intermetallic Ca3PtAu3 (#12) was studied in r2SCAN, where its states at the Fermi level per eV per atom of its element (Ca 3d) equals 0.26, its states at the Fermi level per eV per atom of its element (Pt 5d) equals 0.17 and its states at the Fermi level per eV per atom of its element (Au 5d) equals 0.039.
Ta4W3Ru (Pmmm) was studied in r2SCAN, where its states at the Fermi level per eV per atom of its element (Ta 5d) equals 0.25, its states at the Fermi level per eV per atom of its element (W 5d) equals 0.43 and its states at the Fermi level per eV per atom of its element (Ru 4d) equals 0.28.
Within r2SCAN, the potassium palladium oxide K3Pd2O4 (#63) is found to have a states at the Fermi level per eV per atom of its element (Pd 4d) of 0.63 and a states at the Fermi level per eV per atom of its element (O 2p) of 0.37.
HfNi4Al8 (I4/mmm) was studied in r2SCAN, where its states at the Fermi level per eV per atom of its element (Hf 5d) equals 1.27, its states at the Fermi level per eV per atom of its element (Ni 3d) equals 0.49 and its states at the Fermi level per eV per atom of its element (Al 3p) equals 0.20.
intermetallic Ca2Cu3Ga5 (#72) was studied in r2SCAN, where its states at the Fermi level per eV per atom of its element (Ca 3d) equals 0.34, its states at the Fermi level per eV per atom of its element (Cu 3d) equals 0.099, its states at the Fermi level per eV per atom of its element (Ga 4s) equals 0.041 and its states at the Fermi level per eV per atom of its element (Ga 4p) equals 0.39.
Within r2SCAN, intermetallic PdCu2Au3In3 (#189) is found to have a states at the Fermi level per eV per atom of its element (Pd 4d) of 0.20, a states at the Fermi level per eV per atom of its element (Cu 3d) of 0.074, a states at the Fermi level per eV per atom of its element (Au 5d) of 0.11, a states at the Fermi level per eV per atom of its element (In 5s) of 0.16 and a states at the Fermi level per eV per atom of its element (In 5p) of 0.34.
RhTiTe4 (C2/m) was studied in r2SCAN+rVV10, where its states at the Fermi level per eV per atom of its element (Rh 4d) equals 0.36, its states at the Fermi level per eV per atom of its element (Ti 3d) equals 0.53, its states at the Fermi level per eV per atom of its element (Te 5s) equals 0.006 and its states at the Fermi level per eV per atom of its element (Te 5p) equals 0.33.
Within r2SCAN, the yttrium silver magnesium selenide Y2Ag3MgSe6 (#12) is found to have a states at the Fermi level per eV per atom of its element (Ag 4d) of 0.25, a states at the Fermi level per eV per atom of its element (Y 4d) of 0.072 and a states at the Fermi level per eV per atom of its element (Se 4p) of 0.48.
Within r2SCAN, intermetallic FePt2 (#139) is found to have a states at the Fermi level per eV per atom of its element (Fe 3d) of 0.80 and a states at the Fermi level per eV per atom of its element (Pt 5d) of 0.32.
AgRh5Se8 (F-43m) was studied in r2SCAN, where its states at the Fermi level per eV per atom of its element (Ag 4d) equals 0.085, its states at the Fermi level per eV per atom of its element (Rh 4d) equals 0.52 and its states at the Fermi level per eV per atom of its element (Se 4p) equals 0.36.
Within r2SCAN, Pa3N4Se (#123) is found to have a states at the Fermi level per eV per atom of its element (Pa 6d) of 0.080, a states at the Fermi level per eV per atom of its element (Pa 5f) of 0.40, a states at the Fermi level per eV per atom of its element (N 2p) of 0.008 and a states at the Fermi level per eV per atom of its element (Se 4p) of 0.006.
Within r2SCAN, intermetallic Y6Co2Cu (#71) is found to have a states at the Fermi level per eV per atom of its element (Y 4d) of 0.85, a states at the Fermi level per eV per atom of its element (Co 3d) of 0.58 and a states at the Fermi level per eV per atom of its element (Cu 3d) of 0.12.